Computed values

PdGa (P213)
functional: OFR2
conventional cell volume: 116.5 Å³
number of formula units Z: 4

chalcopyrite zinc germanium phosphide (I-42d)
functional: hybrid DFT (HSE06)
unit cell volume: 321.6 Å³
number of formula units Z: 4

B5 Co1 O10 Yb1 (P21/c)
functional: r2SCAN+U
volume of the conventional unit cell (68 atoms): 601.8 Å³

Mn2 Ta1 (I4/mmm)
functional: DFT (r2SCAN)
volume of the conventional unit cell: 78.44 Å³
number of atoms in the cell: 6
volume per atom: 13.07 Å³

La1 Na1 Se2 (R-3m)
functional: r2SCAN+D3(BJ)
unit cell volume (hexagonal axes): 334.6 Å³
number of atoms in the cell: 12

K2 Se4 Zn3 (C222)
functional: hybrid DFT (HSE06)
unit cell volume: 469.6 Å³
number of atoms in the cell: 18

Mo3 N1 (R-3c)
functional: r2SCAN+SOC
unit cell volume (hexagonal axes): 315.3 Å³
number of formula units Z: 6

In6C3Te2S (Cm)
functional: DFT-PBE
volume of the conventional unit cell (24 atoms): 585.0 Å³

Pt1 Sc6 Te2 (P-62m)
functional: DFT (r2SCAN)
cell volume: 200.0 Å³
number of atoms in the cell: 9

NiCr2O4 (Fd-3m)
functional: r2SCAN+D4
unit cell volume: 568.4 Å³
number of atoms in the cell: 56

CaZnOS (calcium zinc oxysulfide) (P63mc)
functional: DFT-PBEsol
unit cell volume (Z = 2): 135.3 Å³

Ba2 In1 Sb1 Te2 (Pnma)
functional: hybrid DFT (HSE06)
cell volume V: 915.6 Å³
number of atoms in the cell: 24

Ru1 V7 (Im-3m)
functional: DFT (LDA)
cell volume (Z = 2): 200.2 Å³
volume per atom: 12.51 Å³

Co4 Ge4 Hf1 Zr1 (Cmmm)
functional: DFT-PBEsol
unit cell volume: 281.9 Å³
number of formula units Z: 2
volume per atom: 14.09 Å³

N2 Nb1 Sc1 (R3m)
functional: hybrid DFT (HSE06)
cell volume V (hexagonal axes, Z = 3): 129.7 Å³

Al1 Mo1 N3 Zr1 (I4mm)
functional: MACE-MPA-0 (machine-learned potential)
unit cell volume (Z = 2): 126.9 Å³